crystal; space group; functional; result
schmitterite (O5TeU); -; r2SCAN+rVV10; "volume of the conventional unit cell (28 atoms) 415.0 Å³; volume per atom 14.82 Å³"
CaGeLi2Se4; I-4, #82; HSEsol; "cell volume 417.9 Å³; number of formula units Z 2"
O3PdZn; R-3, #148; r2SCAN meta-GGA; "volume of the unit cell (hexagonal axes) 317.7 Å³; number of formula units Z 6"
Ca3ZnN2O; P4/mmm; revM06; conventional cell volume (Z = 1) 109.2 Å³
AsFO4Zr; C2/m, #12; r2SCAN meta-GGA; "unit cell volume 364.0 Å³; number of formula units Z 4"
C3Ge2N3Zr8; P-3m1, #164; r2SCAN meta-GGA; unit cell volume (16 atoms) 229.9 Å³
Na2Zn3F8; C2/m; r2SCAN meta-GGA; unit cell volume (Z = 2) 334.9 Å³
Au2GaIn3Mg3; I4mm, #107; DFT (PBE); "unit cell volume 388.6 Å³; number of formula units Z 2; volume per atom 21.59 Å³"